LaIr2Zn2B [P4/mmm] | r2SCAN | field gradient Vzz (La): -13.0 ×10²¹ V/m² | field gradient's asymmetry (La): 0.00 | quadrupole coupling size (La): 64.9 MHz | highest NQR line (La): 13.9 MHz | field gradient Vzz (Zn): -5.01 ×10²¹ V/m² | field gradient's asymmetry (Zn): 0.00